crystal  method  remark  k$_{AF}$ (T = 600 K) [W/(m·K)]
Hf$_{17.9}$Lu$_{10.8}$La$_{4.3}$Si$_{2.9}$O$_{64.2}$ glass  r2SCAN+rVV10  a learned potential made the glass; this method failed its lab check; its conductivities tend to be low  0.861
Zr$_{20.9}$Si$_{9.4}$Sr$_{4.5}$O$_{65.2}$ glass  r2SCAN+rVV10  a learned potential made the glass; this method failed its lab check; its conductivities tend to be low  0.952